{"formula": "Nb4BAs3", "sg": "R3m", "xc": "r2SCAN", "unit cell volume (hexagonal axes) [Å³]": 389.8, "number of formula units Z": 3}
{"formula": "Mn2AlZn", "sg": "P4/mmm", "xc": "MACE-MPA-0 (machine-learned potential)", "unit cell volume (Z = 1) [Å³]": 53.35}
{"formula": "MgLaMn2Al", "sg": "F222, #22", "xc": "HSE12s", "remark": "doubtful", "unit cell volume (Z = 4) [Å³]": 493.8}
{"formula": "BaCdPF", "sg": "P4/nmm", "xc": "SevenNet-0 (machine-learned potential)", "unit cell volume (Z = 2) [Å³]": 185.5}
{"formula": "SrLaPTe", "sg": "R3m", "xc": "PBEsol", "unit cell volume (hexagonal axes, Z = 3) [Å³]": 372.5}
{"formula": "HfCu3Se4", "sg": "P-43m", "xc": "HSEsol", "unit cell volume (8 atoms) [Å³]": 180.9, "volume per atom [Å³]": 22.62}
{"formula": "Si5C", "sg": "Imm2, #44", "xc": "PBEsol", "unit cell volume (Z = 2) [Å³]": 195.1, "volume per atom [Å³]": 16.26}
{"formula": "Mg2Cd2ZnS5", "sg": "I-4m2, #119", "xc": "PET-MAD-S 1.6 (machine-learned potential)", "unit cell volume [Å³]": 460.8, "number of formula units Z": 2}